RbLaMo<sub>2</sub>O<sub>8</sub> in P4/nnc, No. 126; r2SCAN meta-GGA; unit cell volume 394.1 Å³; number of atoms in the cell 24
Hf<sub>3</sub>Te<sub>2</sub>SH<sub>3</sub>Br<sub>3</sub> in Cm, No. 8; MACE-MPA-0+D3(BJ) (machine-learned potential); unit cell volume 469.1 Å³; number of atoms in the cell 24
In2STe2 in Imm2; PET-OMAD-S (machine-learned potential); unit cell volume 317.2 Å³; number of atoms in the cell 10
GdCuCd in P-62m, No. 189; DFT (PBEsol); unit cell volume 183.7 Å³; number of formula units Z 3
Hf<sub>3</sub>PdCoCuAl<sub>3</sub> in P-6, No. 174; MACE-MPA-0 (machine-learned potential); unit cell volume 147.9 Å³; number of formula units Z 1; volume per atom 16.43 Å³
CsCl-type nickel beryllide; PET-OMAD-S (machine-learned potential); unit cell volume (2 atoms) 17.27 Å³
chromium vanadate (CrVO<sub>4</sub>) in Cmmm, No. 65; PET-OMat-S (machine-learned potential); unit cell volume 122.8 Å³; number of formula units Z 2
InAlY2Br8 in #2; r²SCAN+rVV10; unit cell volume (12 atoms) 408.8 Å³; volume per atom 34.06 Å³
orthorhombic GeS in Pnma; r²SCAN+D4; unit cell volume (8 atoms) 170.1 Å³
α-ferrous sulfate; MACE-MPA-0 (machine-learned potential); unit cell volume 295.4 Å³; number of formula units Z 4
Ti<sub>2</sub>GaP in Cmcm, No. 63; BEEF-vdW; unit cell volume (16 atoms) 258.4 Å³
HgCuBiOSe2 in No. 11; r²SCAN+rVV10; unit cell volume (12 atoms) 240.8 Å³; volume per atom 20.07 Å³
gamma′-TiCo<sub>3</sub>; PET-OMat-S (machine-learned potential); unit cell volume (Z = 1) 45.64 Å³; volume per atom 11.41 Å³
TaSi<sub>3</sub>C<sub>4</sub> in R3m, No. 160; DFT (PBEsol); unit cell volume (hexagonal axes, Z = 3) 270.0 Å³; volume per atom 11.25 Å³
CsBaClI<sub>2</sub> in Pmmm, No. 47; DFT (PBE); unit cell volume 261.7 Å³; number of atoms in the cell 5
Al<sub>3</sub>Ge<sub>2</sub> in P4/mbm, No. 127; DFT (PBE); unit cell volume 182.1 Å³; number of formula units Z 2
NbWMo in Fmm2; PET-OMat-S (machine-learned potential); unit cell volume 199.9 Å³; number of formula units Z 4; volume per atom 16.66 Å³
LaCu<sub>2</sub>Si<sub>2</sub> in Fmmm, No. 69; r2SCAN meta-GGA; unit cell volume (20 atoms) 340.6 Å³
BaSrCo<sub>2</sub>Rh<sub>4</sub>In<sub>8</sub> in P2/m, No. 10; PET-OMat-S (machine-learned potential); unit cell volume 353.9 Å³; number of atoms in the cell 16
SrAl<sub>2</sub>TiO<sub>6</sub> in Imm2, No. 44; MACE-MPA-0 (machine-learned potential); unit cell volume (20 atoms) 208.3 Å³; volume per atom 10.42 Å³
RbLiAuBr<sub>4</sub> in Pmmm, No. 47; MACE-MPA-0 (machine-learned potential); unit cell volume 236.9 Å³; number of atoms in the cell 7
Pd<sub>3</sub>S<sub>8</sub> in R-3, No. 148; r2SCAN meta-GGA; unit cell volume (hexagonal axes, 33 atoms) 605.2 Å³
Au2Cu3InSn6 in R-3; PET-OMat-S (machine-learned potential); unit cell volume (hexagonal axes) 804.8 Å³; number of atoms in the cell 36
Mn<sub>3</sub>V<sub>2</sub>PtC<sub>2</sub> in Cm, No. 8; MACE-MPA-0 (machine-learned potential); unit cell volume 172.2 Å³; number of atoms in the cell 16
In<sub>5</sub>SbTe<sub>9</sub> in P31m, No. 157; r²SCAN+D3(BJ); unit cell volume (15 atoms) 482.1 Å³
fluorite-type tin dioxide; LAK; unit cell volume 131.5 Å³; number of atoms in the cell 12; volume per atom 10.96 Å³
VP3 in Pnma; r2SCAN meta-GGA; unit cell volume 233.4 Å³; number of atoms in the cell 16; volume per atom 14.59 Å³
AlB<sub>3</sub>N<sub>3</sub>Sb in Pmm2, No. 25; r²SCAN+D3(BJ); unit cell volume (Z = 1) 102.3 Å³
lutetium(III) selenide (Lu<sub>2</sub>Se<sub>3</sub>) in R-3c, No. 167; r2SCAN meta-GGA; unit cell volume (hexagonal axes) 814.3 Å³; number of formula units Z 6; volume per atom 27.14 Å³
AlB<sub>3</sub>N<sub>2</sub>P<sub>2</sub> in Pmm2, No. 25; PBE+D3(BJ); unit cell volume 101.3 Å³; number of atoms in the cell 8
Li<sub>2</sub>CdSi in F-43m, No. 216; WC; unit cell volume 252.5 Å³; number of formula units Z 4; volume per atom 15.78 Å³
TeAsF in P3m1; HSE06+D3; unit cell volume 64.02 Å³; number of formula units Z 1; volume per atom 21.34 Å³